DFT results

r2SCAN+rVV10 run on InGeTe3 (space group R-3) finished: frequency shift per unit pressure of the highest Gamma-point phonon = 3.26 cm⁻¹ per GPa, mode Grüneisen parameter γi for the highest zone-centre optical mode = 0.26, dω/dP of the highest Raman-active mode = 3.26 cm⁻¹ per GPa, γ_min for Γ-point modes with ω > 50 cm⁻¹ = 0.06, bulk modulus K under hydrostatic loading = 23 GPa, maximum zone-center phonon frequency without the nonanalytic correction = 283 cm-1